Nb3V9Au6C8 in P31m, no. 157, (0001) face
functional: r²SCAN
adsorption energy of whole H2O in r2SCAN: -0.27 eV